{"formula": "polar orthorhombic HfO2", "sg": "No. 29", "case": "vacancy–Si complex (v_Hf–Si_Hf)", "xc": "HSE06", "remark": "the host may rearrange around Si_Hf–v_Hf(-2)", "metastable (-/2-) level relative to the valence band maximum [eV]": 1.74, "metastable (-/2-) level's depth below the conduction band minimum [eV]": 4.34, "metastable (2-/3-) level relative to the valence band maximum [eV]": 2.19, "metastable (2-/3-) level's depth below the conduction band minimum [eV]": 3.90}